Computed values

- orthorhombic Ca-In-Sn compound Ca$_{2}$InSn$_{3}$ (space group Cmmm): r²SCAN principal EFG component V$_{zz}$ at the Ca site -0.45 ×10²¹ V/m², calcium electric field gradient (EFG) asymmetry parameter 0.77, magnitude of e²qQ/h at the Ca site 0.448 MHz, frequency of the uppermost Ca NQR line 0.090 MHz, principal EFG component V$_{zz}$ at the In site -9.87 ×10²¹ V/m², indium electric field gradient (EFG) asymmetry parameter 0.10
- WMo2Se4S2 (space group P3m1): r2SCAN + spin-orbit coupling (remark: The undoped crystal's own electrons and holes change the coefficient by 10 μV/K or more up to 10¹⁹ per cm³ at 900 K, and the second set's often at heavier doping and lower temperature too. Those values hang on the gap, and on giving electrons and holes the same relaxation time. r2SCAN usually makes a gap too narrow. HSE06 gives these bands a gap of 1.13 eV) intrinsic electrical conductivity in the a direction divided by the relaxation time at 600 K 0.0033 ×10¹⁸ per Ω m s, intrinsic electrical conductivity in the a direction divided by the relaxation time at 900 K 0.078 ×10¹⁸ per Ω m s
- tetragonal γ-LiAlO$_{2}$: HSE06 computed direct gap E$_{g}$^dir 6.54 eV
- trigonal NbVGaC (niobium vanadium gallium carbide) (space group P$\bar{3}$m1): PBEsol+DMFT at 600 K with a fixed double counting, paramagnetic E$_{g}$ (DMFT, paramagnetic) 0.0 eV, m*/m$_{DFT}$ from DMFT 1.18, DMFT electronic specific heat coefficient per formula unit 6.5 mJ/(mol K²), largest instantaneous local magnetic moment along one axis from DMFT 1.81 μB, DMFT long-time local moment along one axis in the paramagnetic state, maximum over sites 0.18 μB
- trigonal Ca$_{3}$Pt$_{2}$Zn$_{2}$P$_{4}$ (calcium platinum zinc phosphide) (space group P$\bar{3}$m1): r²SCAN ω$_{p}$ 3.98 eV, rms electron group velocity at E$_{F}$ 7.12 ×10⁵ m/s, resistivity–mean free path product (ρλ) 25.2 ×10⁻¹⁶ Ω m², min. plasma freq. 0.27 eV, ω$_{p}$,max 4.87 eV, product of resistivity and electron mean free path along the most favourable axis 16.9 ×10⁻¹⁶ Ω m²
- orthorhombic B1 Hf3 N2 (space group Immm): PBEsol elastic-constant Debye temperature T$_{D}$ 529.2 K
- P-3m1 HfTe2(0001) on P63/mmc WSe2(0001): r2SCAN+rVV10 (remark: this method failed a lab check: work of separation) work of interfacial separation 0.30 J/m2
- NiAl5 (space group P4/mmm): r²SCAN 400–700 nm absorption cross section per volume of a sphere in water in the small-particle limit 5.5 μm²/μm³, 700–1350 nm absorption cross section per volume of a sphere in water in the small-particle limit 1.7 μm²/μm³
- P-4m2 HgCdTe2(001) [zincblende (100)] on I-42m Cu2CdSnTe4(001): r2SCAN+rVV10 work of interfacial separation 0.602 J/m2, shortest interfacial contact distance 2.55 Å, interface dipole 0.237 eV
- tetragonal Ta-Ni-Ir compound Ta$_{4}$Ni$_{4}$Ir$_{5}$ (space group I4/m): r²SCAN magnitude of e²qQ/h at the Ni site 7.96 MHz, frequency of the uppermost Ni NQR line 3.98 MHz
- triclinic Ga2 O12 Se4 Sr1 (space group P$\bar{1}$): HSE06 computed energy gap 5.7 eV
- Fe3Al (space group Fm-3m), -1% biaxial strain in the (111) plane: PBEsol DOS within ~0.2 eV of E$_{F}$ 0.904 states/eV per atom, Fermi velocity averaged over the Fermi surface 2.309 10⁵ m/s, spin polarization P close to the Fermi level -27.90 %, largest local magnetic moment (spin contribution) 2.273 μB, E$_{MAE}$ (easy axis > 0) 0.015 meV atom⁻¹, MAE per unit volume (positive for easy-axis anisotropy) 0.212 MJ/m³; vs lab value: unstrained Fe3Al (D03, Fm-3m): magnetic anisotropy constant = -0.019 MJ/m³ (80 K, ordered); unstrained Fe3Al (DO3, Fm-3m): ordered moment = 2.18 μB (for Fe, 300 K, Fe_II site, spin moment, corrected to perfect atomic order)
- cubic Mg-Ti-Rh-Ga compound MgTiRhGa (space group F$\bar{4}$3m): r²SCAN average Mg vibrational frequency ω$_{av}$ 286 1/cm, average Ti vibrational frequency ω$_{av}$ 235 1/cm, average Rh vibrational frequency ω$_{av}$ 141 1/cm, average Ga vibrational frequency ω$_{av}$ 165 1/cm
- zinc-blende BN, migration of the Mo interstitial, q=+2: RPA+ on r2SCAN's orbitals (remark: this method missed its lab check) migration barrier in all three dimensions 1.72 eV
- B2 MnNi (space group Pm-3m): r²SCAN occupation n_3d per Mn atom 5.6, occupied Mn 3d band center relative to the Fermi level -3.10 eV, occupation n_3d per Ni atom 8.8, occupied Ni 3d band center relative to the Fermi level -2.92 eV
- tetragonal YAg$_{3}$Ge (yttrium silver germanide) (space group P4mm): PET-MAD-S 1.6 (machine-learned potential) lowest zone-center optical phonon frequency (negative if imaginary) 88.05 1/cm